DFT results

NaBi3O2(PO4)2 [P1] / DFT-r2SCAN / me* (7° from [100]) 0.57 mₑ / electron effective mass me* (19° off the b-axis) 1.7 mₑ / effective electron mass at 10° to the ab-plane normal 3.6 mₑ
GdRbTeSe [R3m] / r2SCAN+rVV10 / mn* parallel to the (001) plane 0.59 mₑ / electron effective mass along the c axis 0.87 mₑ
erbium copper oxide (Er2Cu2O5) [Pna21] / DFT-r2SCAN / electron mass parallel to the b-axis 5.2 mₑ / electron effective mass along [100] 8.7 mₑ
BiCd2SbO6 [R3] / DFT-r2SCAN / mn* parallel to the (001) plane 0.45 mₑ / electron effective mass along the c axis 2.0 mₑ
Ca2Sr2Sb2S [I4/mmm] / r2SCAN+rVV10 / mn* parallel to the (001) plane 0.23 mₑ / electron effective mass along the c axis 1.0 mₑ
Fe8Ni3Ba2Sb2O22 [C2/m] / r2SCAN+U / electron mass parallel to the b-axis 2.2 mₑ / electron effective mass along [100] 2.8 mₑ / electron effective mass along the c axis 15 mₑ
potassium iridium oxide (K3IrO4) [I4/mmm] / DFT-r2SCAN / mn* parallel to the (001) plane 1.2 mₑ / electron effective mass along the c axis 3.5 mₑ
La3InS6 [P21212] / DFT-r2SCAN / electron effective mass along the c axis 0.44 mₑ / electron effective mass along [100] 0.70 mₑ / electron mass parallel to the b-axis 1.5 mₑ
rubidium platinum bromide (Rb2PtBr4) [I4/mmm] / r2SCAN+rVV10 / mn* parallel to the (001) plane 0.56 mₑ
Rb2PmHoS4 [P2/m] / r2SCAN+rVV10 / electron mass parallel to the b-axis 0.49 mₑ / me* (4° from [100]) 0.55 mₑ / effective electron mass at 4° to the ab-plane normal 0.72 mₑ
CuSe3I [R-3m] / r2SCAN+rVV10 / mn* parallel to the (001) plane 0.44 mₑ / electron effective mass along the c axis 0.58 mₑ
GaBr2F [Pnna] / r2SCAN+rVV10 / electron effective mass along [100] 0.44 mₑ / electron mass parallel to the b-axis 0.45 mₑ / electron effective mass along the c axis 0.69 mₑ
GaZrSbO6 [P42nm] / DFT-r2SCAN / mn* parallel to the (001) plane 0.53 mₑ / electron effective mass along the c axis 0.42 mₑ
thallium calcium chloride (Tl2Ca3Cl8) [C2/m] / r2SCAN+rVV10 / electron mass parallel to the b-axis 1.7 mₑ / effective mass of electrons at an angle of 4° to the crystallographic c axis 1.8 mₑ / electron effective mass at 4° from the normal to the bc plane 3.4 mₑ
LiTaO3 [R-3c] / DFT-r2SCAN / mn* parallel to the (001) plane 0.80 mₑ / electron effective mass along the c axis 0.52 mₑ
barium gallium tin sulfide (BaGa2SnS6) [C2/c] / r2SCAN+rVV10 / me* (13° from [100]) 0.23 mₑ / effective electron mass at 13° to the ab-plane normal 0.38 mₑ / electron mass parallel to the b-axis 0.41 mₑ